Calculations on InO(OH) (Pmn2_1) with r²SCAN+rVV10, at 0 K, by one route yield a P_s of 13.8 μC cm⁻². With r²SCAN, at 0 K, by one route, we obtain for CuFe2InSe4 (I-42m) a P_s of 0.0 μC cm⁻².